We ran r2SCAN+rVV10 on KPaS2 in R-3m, rhombohedral and found that its D(EF) is 0.52 per eV per atom.

We ran r²SCAN on ordered Sc3GeTe1.5S0.5 in C2/m, monoclinic and found that its D(EF) is 0.38 per eV per atom.

We ran r²SCAN on Nb8Mo in I4/mmm, tetragonal and found that its D(EF) is 1.24 per eV per atom.

We ran r²SCAN on SrCa2Ga2Al2 in R-3m, rhombohedral and found that its D(EF) is 0.48 per eV per atom.

When Sr2Pt4GeAs3 in P-4m2 is calculated with r²SCAN, the D(EF) is 0.53 per eV per atom.

We ran r²SCAN on HfCo in Immm, orthorhombic and found that its D(EF) is 0.52 per eV per atom.

When FrAmSe4 in P4/nbm is calculated with r2SCAN+rVV10, the D(EF) is 0.39 per eV per atom.

When CrNi5Rh2 in Pbam, orthorhombic is calculated with r²SCAN, the D(EF) is 1.17 per eV per atom.

When FeNi5Pt2 in Pbam, orthorhombic is calculated with r²SCAN, the D(EF) is 0.71 per eV per atom.

We ran r²SCAN on La2V3Ge4 in P21/c and found that its D(EF) is 0.55 per eV per atom.

We ran r²SCAN on Co2MnS4 in Imma, orthorhombic and found that its D(EF) is 0.27 per eV per atom.

We ran r²SCAN on Ba4IrAg3 in Pm and found that its D(EF) is 0.62 per eV per atom.

We ran r²SCAN on EuY3S6 in P2_1/m, monoclinic and found that its D(EF) is 0.54 per eV per atom.

We ran r²SCAN on ordered CaTa0.5Nb0.5N2 in P2/m, monoclinic and found that its D(EF) is 0.35 per eV per atom.

We ran r²SCAN on VFeIrGa in F-43m, cubic and found that its D(EF) is 0.37 per eV per atom.

When Ni9CuSb2 in P4/mmm, tetragonal is calculated with r²SCAN, the D(EF) is 0.39 per eV per atom.

We ran r²SCAN on ordered Hf0.5Zr0.5Ni2 in F-43m, cubic and found that its D(EF) is 0.77 per eV per atom.

When Ti3Mo2Ga in Cmmm, orthorhombic is calculated with r²SCAN, the D(EF) is 0.91 per eV per atom.

We ran r²SCAN on Hf6Fe5Ga in Immm, orthorhombic and found that its D(EF) is 0.45 per eV per atom.

When Sc3Pd2Au2 in C2/m is calculated with r²SCAN, the D(EF) is 0.66 per eV per atom.

We ran r²SCAN on La2Ir4ZnGa3 in P-4m2 and found that its D(EF) is 0.39 per eV per atom.

When YbV(AsO4)2 in C2/m, monoclinic is calculated with r2SCAN+U, the D(EF) is 0.55 per eV per atom.

We ran r2SCAN+rVV10 on CsLuAgTe3 in Cmcm, orthorhombic and found that its D(EF) is 0.38 per eV per atom.

When Tb2BiO2 in I4/mmm, tetragonal is calculated with r²SCAN, the D(EF) is 0.12 per eV per atom.

We ran r²SCAN on Sr3Zn2In3 in Cmcm and found that its D(EF) is 0.68 per eV per atom.

When SrPdIn5 in P4/mmm, tetragonal is calculated with r²SCAN, the D(EF) is 0.37 per eV per atom.

When MgZr2Ni2 in P4/mbm is calculated with r²SCAN, the D(EF) is 0.64 per eV per atom.

We ran r²SCAN on Y2MgRu5Si2 in P4/mbm and found that its D(EF) is 0.82 per eV per atom.

When CaPd7Ge2 in I4/mmm is calculated with r²SCAN, the D(EF) is 0.35 per eV per atom.

When Y2Au5Si3 in Cmc21 is calculated with r²SCAN, the D(EF) is 0.23 per eV per atom.

When Ni2Cu2AuZn2 in C2/m, monoclinic is calculated with r²SCAN, the D(EF) is 0.46 per eV per atom.

We ran r²SCAN on WCoP in P2_1/m, monoclinic and found that its D(EF) is 0.39 per eV per atom.